compound, space group, theory, result
Ni₂AuCuPb₄, "P2/m, no. 10", MACE-MPA-0 (machine-learned potential), unit cell volume (Z = 1) 173.3 Å³
scheelite-type calcium molybdenum oxide, -, DFT-PBEsol, cell volume (24 atoms) 306.9 Å³; volume per atom 12.79 Å³